{"formula": "Ir3MoSc4", "sg": "#139", "xc": "r²SCAN", "remark": "doubtful", "volume of the conventional unit cell [Å³]": 272.4, "number of formula units Z": 2}
{"formula": "wolframite NbInO4", "xc": "HSE", "volume of the unit cell (12 atoms) [Å³]": 144.1}
{"formula": "BiTeI", "sg": "#156", "xc": "LAK", "unit cell volume (3 atoms) [Å³]": 126.8, "volume per atom [Å³]": 42.26}
{"formula": "Ni4Co", "sg": "#12", "xc": "vdW-DF2", "unit cell volume (10 atoms) [Å³]": 117.2, "volume per atom [Å³]": 11.72}